First-principles data

Within r²SCAN, FeGa2S4 in I-42m is found to have an energy above hull of 0.0 meV/atom, a cohesive energy of 3.92 eV/atom and a density of 3.65 g/cm³. The (010) surface of ZrPd2Si2 in Cmc21 (5.6 Å film) was studied in rev-vdW-DF2, where its theoretical band gap equals 0.00 eV. Ca2Zr7O16 in R-3 (at 600 K) was studied in r²SCAN, where its lattice thermal conductivity equals 2.8 W/(m K), its isotopically pure lattice thermal conductivity equals 2.8 W/(m K), its lattice thermal conductivity in 100 nm grains equals 2.5 W/(m K), its lattice thermal diffusivity equals 0.89 mm²/s, its isochoric heat capacity equals 3.10 MJ/(m³ K) and its heat capacity weighted anharmonic linewidth percent of frequency equals 6.4. WMo2AlC2 in P6_3/mmc was studied in r²SCAN, where its density equals 9.483 g/cm³, its mean distance to the nearest neighbour equals 2.233 Å, its lattice constant a equals 3.056 Å, its lattice constant c equals 18.48 Å and its mean distance from the W site to its 6 nearest neighbours equals 2.179 Å.